Task: estimate the r²SCAN+rVV10 result for Rb2AgBiBr6 (I4/m).
Answer: lowest optical vibration 14 cm⁻¹, highest vibration at Γ, with the longitudinal shift 179 cm⁻¹ and frequency of Rb in step with its own copies 56 cm⁻¹

Task: estimate the r²SCAN+rVV10 result for MoO2Br2 (Cc).
Answer: lowest optical vibration 50 cm⁻¹ and highest vibration at Γ, with the longitudinal shift 944 cm⁻¹

Q: What does r²SCAN+rVV10 give for Cs2BiBr5 (Pnma)?
A: The lowest optical vibration is -10 cm⁻¹ and the top vibration frequency is 167 cm⁻¹.

Q: What does r²SCAN+rVV10 give for ThCN (C2/m)?
A: The lowest optical vibration is 93 cm⁻¹, the highest vibration at Γ, with the longitudinal shift is 1891 cm⁻¹ and the total width of the hyperbolic ranges is 260 cm⁻¹.